First-principles data

Q: What does DFT-r2SCAN give for Ca2Ru12P7 (space group P-6)?
A: The formation energy is -0.7 eV atom⁻¹.

Q: What does r²SCAN with HSE06 band edges give for the point defect Cr(Cd) in BeCdSi₂P₄ (space group I-4, tetragonal) (in the growth limit that most favours this defect)?
A: The formation energy in the +2 charge state with the Fermi level at the valence band maximum is 0.07 eV, the formation energy in the +1 charge state with the Fermi level at the valence band maximum is 0.17 eV, the formation energy in the 0 charge state with the Fermi level at the valence band maximum is 0.89 eV and the formation energy in the -1 charge state with the Fermi level at the valence band maximum is 2.28 eV.